Computed values

We ran r2SCAN on the yttrium copper sulfide YCuS2 (space group P212121) (at 300 K) and found that its median MFP of heat-carrying phonons is 15 nm, its median heat-carrier speed is 2.5 km s⁻¹ and its median phonon scattering time for heat-carrying modes is 5.3 ps.